Calculations on MgCu2-type ZrZn2 with r²SCAN yield a heat of formation of -0.33 eV/atom. Experiment gives ZrZn2 (Fd-3m) a formation enthalpy of -148 kJ/mol (298 K).
Calculations on MgAu (P4/nmm, no. 129) with r²SCAN yield a volumetric mass density of 9.995 g/cm3, an average distance from each atom to its closest neighbor of 2.742 Å, a lattice parameter a of 3.589 Å, a c lattice constant of 5.709 Å and a mean Mg-site bond distance (CN = 14) of 3.109 Å.
With HSE06, we obtain for NaPCO (R3m) a calculated min. direct gap of 4.104 eV.
Calculations on TiIn3N4 (Pm-3m, no. 221) with PBE yield a calculated E_gap of 0.00 eV.
Calculations on AgCuNiIn (P4/mmm, no. 123) (SL with (m, n) = (1, 1)) with PBE yield a heat of formation of 0.04 eV/atom.
With r²SCAN, we obtain for ThAuPo (P4/nmm, no. 129) a heat of formation of -0.87 eV/atom.
Calculations on Ba3Sc4O9 (R-3m, no. 166) with r²SCAN yield a volumetric mass density of 5.30 g/cm3, an E_compound − E_competing phases of -20 meV/atom and an energy of cohesion of 6.51 eV/atom.
Calculations on Ba4Sb6Te9S4 (C2/m, no. 12) with r²SCAN yield a heat of formation of -0.86 eV/atom.